Simulation summary

| Compound | Space group | Method | Remark | Conduction-band effective mass [m_e] |
|---|---|---|---|---|
| Sn4GeSiO8 | P3m1 | PW91 | doubtful | 0.90 |